Simulation summary

crystal, space group, system, theory, remark, S at carrier concentration 1e+18 cm⁻³ and T = 600 K [uV/K], S at carrier concentration 1e+19 cm⁻³ and T = 600 K [uV/K], S at carrier concentration 1e+20 cm⁻³ and T = 600 K [uV/K], S at carrier concentration 1e+21 cm⁻³ and T = 600 K [uV/K]
CaO6Sr2W, I4/m, n-type carriers, r²SCAN with spin–orbit coupling, -, -707, -509, -314, -141
3R beta-CuSCN, R3m, electrons, HSE06 with spin–orbit coupling, -, -778, -579, -381, -189
GeS2, P4_2/nmc, hole transport, HSE06 with spin–orbit coupling, -, 761, 562, 364, 169
As2SrZn2, P-3m1, hole transport, HSE06 with spin–orbit coupling, -, 487, 298, 141, 55
Al2GeSe, I-42d, hole transport, r²SCAN with spin–orbit coupling, -, 715, 517, 321, 139
K4Na2TeO6, P21/c, holes, r²SCAN with spin–orbit coupling, "The holes are so heavy that they may hop rather than move in bands, which the calculation assumes", 835, 636, 438, 239
B1 AsHo, -, n-type carriers, r²SCAN with spin–orbit coupling, "The undoped crystal's own electrons and holes change the coefficient by 10 μV/K or more up to 10²⁰ per cm³ at 300 K, up to 10²¹ at 600 K and up to 10²¹ at 900 K, and the second set's often at heavier doping and lower temperature too. Those values hang on the overlap, and on giving electrons and holes the same relaxation time. r2SCAN can close a real gap. In the DFT code and without spin-orbit coupling, HSE06 gives these bands no gap", -14, -14, -16, -24
Bi2Hf3Pt4Sb2, I-42m, hole transport, HSE06 with spin–orbit coupling, -, 616, 423, 233, 83